Simulation summary

A H interstitial in amorphous LaO (atomic ratio La:O = 40:60) was studied in DFT-HSE06 (remark: this method failed its lab check; a learned potential made the glass), where its CTL standard deviation across sites, (+1/0), relative to E_VBM equals 0.19 eV, its CTL standard deviation across sites, (0/-1), relative to E_VBM equals 0.39 eV and its CTL standard deviation across sites, (+1/-1), relative to E_VBM equals 0.14 eV.